First-principles data

At the r2SCAN level, K3SrF7 (space group Cm) shows an energy above the ground-state hull of 82 meV/atom, a cohesive energy (E_coh) of 3.68 eV atom⁻¹ and a crystallographic density D_x of 2.60 g/cm³.
At the r²SCAN+rVV10 level, CsIn2NpCl6 (space group R3) shows a magnetization of 0.14 T.
At the r2SCAN level, ordered VMnFeGe0.5Si0.5 (space group P-4m2) shows a Drude plasma frequency of 0.78 eV, an rms electron group velocity at E_F of 2.02 ×10⁵ m/s, a product of resistivity and mean free path of 180 ×10⁻¹⁶ Ω m², a minimum plasma energy ħω_p of 0.77 eV, a largest principal value of ω_p of 0.80 eV and a ρλ along the most favorable axis of 174 ×10⁻¹⁶ Ω m².
According to HSE06, a silicon dopant on an antimony site in Ca3SbBr3 (space group Pm-3m) (1 in 4) has a calculated maximum gap around the Fermi energy of 2.036 eV and a calculated highest occupied to lowest unoccupied eigenvalue gap of 0.000 eV.
According to r2SCAN, La4RuCd (space group F-43m) (remark: metallic, and in good metals electrons carry most of the heat) has a B/G of 3.24, a speed of longitudinal sound waves of 3.13 km/s, a transverse sound velocity of 1.46 km/s, a Debye velocity of 1.65 km/s, a Debye temperature θ_D of 158 K and a minimum phonon thermal conductivity of 0.35 W/m-K.
At the r2SCAN level, Sc7P3 (space group P63mc) shows a Sc 3d PDOS at E_F (states/eV/Sc atom) of 0.70 and a P 3p PDOS at E_F (states/eV/P atom) of 0.044.
According to r²SCAN+rVV10, RaPb2(CO3)2F2 (space group R-3m) has a Bader volume averaged over Ra sites of 26.3 Å3, a Bader volume averaged over Pb sites of 19.9 Å3, a Bader volume averaged over C sites of 3.0 Å3, a Bader volume averaged over O sites of 13.3 Å3 and a Bader volume averaged over F sites of 15.1 Å3.
At the r2SCAN level, ReBe3 (space group Pm-3m) shows a calculated VBM–CBM gap of 0.00 eV.